Calculated properties

When Al2 Dy1 La1 O6 [#155] is calculated with PBEsol, the cell volume (hexagonal axes) is 314.1 Å³ and the number of atoms in the cell is 30.

We ran r²SCAN on Cl6 Cs1 V1 [#216] and found that its volume of the conventional unit cell is 1055 Å³ and its number of formula units Z is 4.

When TaNbTe8 [P422] is calculated with PET-OMAD-S (machine-learned potential), the unit cell volume is 287.7 Å³ and the number of atoms in the cell is 10.

When Ag1 Br3 I1 K3 [#8] is calculated with r2SCAN+SOC, the cell volume (Z = 2) is 577.0 Å³.

When Ca3 Ni1 Pd6 Pt2 [#166] is calculated with r²SCAN, the cell volume V (hexagonal axes) is 643.3 Å³ and the number of formula units Z is 3.

We ran r²SCAN on Ir1 Ni3 Y4 [#25] and found that its cell volume is 164.1 Å³, its number of atoms in the cell is 8 and its volume per atom is 20.51 Å³.

We ran LDA on C1 N5 Nb6 [#164] and found that its cell volume V (Z = 1) is 128.1 Å³.

When Hf1 N4 V1 Zr2 [#99] is calculated with MACE-MPA-0 (machine-learned potential), the conventional cell volume (8 atoms) is 91.62 Å³.

We ran r2SCAN+rVV10 on CsReO4 [Pbcn] and found that its volume of the conventional unit cell is 519.6 Å³ and its number of formula units Z is 4.

We ran MACE-MPA-0 (machine-learned potential) on N1 Ti2 [#70] and found that its unit-cell volume (Z = 8) is 308.8 Å³.

We ran MACE-MPA-0 (machine-learned potential) on B2 CoTi and found that its unit cell volume (2 atoms) is 26.54 Å³.

When mullite-type Bi2Ga2Al2O9 is calculated with r²SCAN, the unit-cell volume (Z = 2) is 377.7 Å³.

We ran PET-OMAD-S+D3(BJ) (machine-learned potential) on O5 Ta2 [#139] and found that its unit cell volume is 261.5 Å³ and its number of atoms in the cell is 14.

When Ir2 Si2 W1 [#164] is calculated with r²SCAN, the cell volume (5 atoms) is 73.97 Å³.

We ran MACE-MPA-0 (machine-learned potential) on MgCd2O3 [Cc] and found that its unit-cell volume (24 atoms) is 365.4 Å³.

When KZnLaH6 [P3m1] is calculated with PBE, the unit cell volume (Z = 1) is 103.7 Å³.